r²SCAN+SOC run on Nb1 Sb1 Ti1 in P4/nmm, no. 129 finished: volume of the conventional unit cell = 111.9 Å³, number of formula units Z = 2, volume per atom = 18.65 Å³
PET-OMat-S (machine-learned potential) run on Co1 Ru5 in P-6m2, no. 187 finished: volume of the unit cell (Z = 1) = 79.98 Å³, volume per atom = 13.33 Å³
GGA-PBE run on Ir2 Mo1 O8 W1 in Pmmm, no. 47 finished: cell volume = 135.2 Å³, number of formula units Z = 1
r²SCAN run on Hf1 Ir1 in P31m, no. 157 finished: volume of the conventional unit cell (Z = 9) = 317.2 Å³
GGA-PBEsol run on AuCoSe2 in P63/mmc finished: conventional cell volume (8 atoms) = 151.9 Å³
SevenNet-0 (machine-learned potential) run on Ag1 Ga1 Se3 Zn1 in Cm, no. 8 finished: unit cell volume = 301.9 Å³, number of formula units Z = 2, volume per atom = 25.16 Å³
r²SCAN+D3(BJ)-ATM run on ordered Mo0.25W0.75 in P2/m, no. 10 finished: cell volume (4 atoms) = 63.03 Å³
r²SCAN run on Au2 In2 Pd3 in C2/m, no. 12 finished: unit-cell volume (Z = 2) = 240.4 Å³